| Compound | Space group | Functional | Result |
|---|---|---|---|
| Ag3 Cu5 | No. 10 | PET-OMat-S (machine-learned potential) | cell volume 113.5 Å³; number of formula units Z 1 |
| Cu4 Fe3 O12 | No. 204 | r2SCAN+U | cell volume (38 atoms) 378.1 Å³; volume per atom 9.950 Å³ |
| B4 La2 Mn2 Rh3 | No. 69 | r2SCAN | cell volume 614.9 Å³; number of formula units Z 4 |
| Zn2MgWO6 | I4/m | PET-MAD-S 1.6 (machine-learned potential) | cell volume 215.9 Å³; number of formula units Z 2 |
| wolframite-type ZnMoO$_4$ | - | HSE06 | cell volume (12 atoms) 131.9 Å³ |
| Mg2 Te3 Zn1 | No. 71 | PBEsol | cell volume 297.6 Å³; number of formula units Z 2 |
| I1 K1 | No. 225 | LDA | cell volume (Z = 4) 316.9 Å³; volume per atom 39.61 Å³ |
| beta-MgCl$_2$ | - | rev-vdW-DF2 | cell volume 66.94 Å³; number of formula units Z 1 |
| Cd2 Mg3 S8 Zn3 | No. 35 | r2SCAN | cell volume 705.7 Å³; number of formula units Z 2 |
| Ag1 Al1 Cd2 S4 | No. 121 | HSE06 | cell volume 375.0 Å³; number of formula units Z 2; volume per atom 23.44 Å³ |
| Al2 C1 N1 Ta4 | No. 164 | PBEsol | cell volume 110.9 Å³; number of formula units Z 1 |
| Hf1 N2 Sr1 | No. 129 | r2SCAN | cell volume (Z = 2) 132.9 Å³; volume per atom 16.61 Å³ |
| As2 Ga4 P1 Sb1 | No. 115 | PBEsol | cell volume 186.8 Å³; number of formula units Z 1 |
| TaCrN2 | Pmm2 | PBEsol | cell volume (4 atoms) 37.29 Å³; volume per atom 9.323 Å³ |
| CdZnCs2As2 | No. 115 | SCAN | cell volume (6 atoms) 180.4 Å³ |
| ZrTaIr2 | Pm | SG4 | cell volume 67.80 Å³; number of atoms in the cell 4 |
| AgIn2Po3At | Cm | r2SCAN+rVV10 | cell volume (14 atoms) 541.9 Å³ |
| TmAgO2 | R-3m | r2SCAN | cell volume (hexagonal axes, Z = 3) 188.0 Å³; volume per atom 15.67 Å³ |
| Mn1 P1 Pt1 | No. 129 | MACE-MPA-0 (machine-learned potential) | cell volume (Z = 2) 87.97 Å³ |
| Ag1 Cl2 Cs1 | No. 166 | r2SCAN | cell volume (hexagonal axes) 586.5 Å³; number of formula units Z 3 |
| MnAl$_2$O$_4$ spinel | No. 227 | r2SCAN+U+rVV10 | cell volume (Z = 8) 549.9 Å³ |
| Fe1 N2 Ni1 Sr2 | No. 136 | r2SCAN | cell volume 205.7 Å³; number of formula units Z 2 |
| Hf2 N1 Sc1 | No. 194 | r2SCAN | cell volume 275.7 Å³; number of formula units Z 4; volume per atom 17.23 Å³ |
| elpasolite Cs$_2$NaFeCl$_6$ | - | r2SCAN0 | cell volume 1108 Å³; number of formula units Z 4 |
| Mg1 Ni1 Sn1 Zn1 | No. 216 | r2SCAN | cell volume (Z = 4) 257.6 Å³ |
| Al1 Ga4 N2 P3 | No. 160 | PBEsol | cell volume (hexagonal axes) 493.5 Å³; number of formula units Z 3 |
| W2Mn7B6 | P-421m | r2SCAN | cell volume 287.1 Å³; number of formula units Z 2 |
| Au1 Rb1 | No. 221 | PET-OMat-S (machine-learned potential) | cell volume 73.91 Å³; number of formula units Z 1 |
| Ni1 O28 P7 Zr4 | No. 1 | r2SCAN | cell volume (40 atoms) 606.4 Å³; volume per atom 15.16 Å³ |
| ordered BiAsSe$_2$Te$_{0.75}$S$_{0.25}$ | No. 6 | MACE-MPA-0+D3(BJ) (machine-learned potential) | cell volume (20 atoms) 533.3 Å³ |
| rock salt TiN | No. 225 | LDA | cell volume (Z = 4) 72.71 Å³; volume per atom 9.089 Å³ |
| HfZr2TiO8 | I-42m | PET-MAD-S 1.6 (machine-learned potential) | cell volume 264.0 Å³; number of atoms in the cell 24 |